DFT results

PdGa5 in P-62m, hexagonal / r2SCAN / Drude plasma energy (mean over directions) 7.539 eV / Drude plasma energy (in the basal plane) 7.915 eV / Drude plasma energy (along c) 6.726 eV / resistivity times mean free path, ρλ (mean over directions) 9.685 10⁻¹⁶ Ω m² / resistivity times mean free path, ρλ (in the basal plane) 9.101 10⁻¹⁶ Ω m² / resistivity times mean free path, ρλ (along c) 11.11 10⁻¹⁶ Ω m²
Ca3PdAg2 in P4/mmm / r2SCAN / Drude plasma energy (mean over directions) 5.604 eV / Drude plasma energy (in the basal plane) 5.704 eV / Drude plasma energy (along c) 5.397 eV / resistivity times mean free path, ρλ (mean over directions) 12.62 10⁻¹⁶ Ω m² / resistivity times mean free path, ρλ (in the basal plane) 12.00 10⁻¹⁶ Ω m² / resistivity times mean free path, ρλ (along c) 14.08 10⁻¹⁶ Ω m²